{"compound": "tetragonal NbAuBi", "space_group": "I4/mmm, #139", "method": "r2SCAN", "wavelength of the dip in reflectivity [nm]": 620, "reflectivity at the dip wavelength [%]": 48}
{"compound": "orthorhombic Sc3SnN", "space_group": "Cmmm, #65", "method": "r2SCAN", "wavelength of the dip in reflectivity [nm]": 440, "reflectivity at the dip wavelength [%]": 37}
{"compound": "rhombohedral LaScSb2", "space_group": "R-3m, #166", "method": "r²SCAN+rVV10", "wavelength of the dip in reflectivity [nm]": 510, "reflectivity at the dip wavelength [%]": 40}
{"compound": "orthorhombic Sc5Ru6Sb", "space_group": "Immm, #71", "method": "r2SCAN", "wavelength of the dip in reflectivity [nm]": 720, "reflectivity at the dip wavelength [%]": 36}
{"compound": "tetragonal NbNiIrGa", "space_group": "I-4m2, #119", "method": "r2SCAN", "wavelength of the dip in reflectivity [nm]": 430, "reflectivity at the dip wavelength [%]": 51}
{"compound": "Sc2TaRh3", "space_group": "Cmmm", "method": "r2SCAN", "wavelength of the dip in reflectivity [nm]": 480, "reflectivity at the dip wavelength [%]": 36}
{"compound": "cubic MnPtCuZn", "space_group": "F-43m, #216", "method": "r2SCAN", "wavelength of the dip in reflectivity [nm]": 540, "reflectivity at the dip wavelength [%]": 51}
{"compound": "CaAu2InAl", "space_group": "P4/nmm", "method": "r2SCAN", "wavelength of the dip in reflectivity [nm]": 720, "reflectivity at the dip wavelength [%]": 68}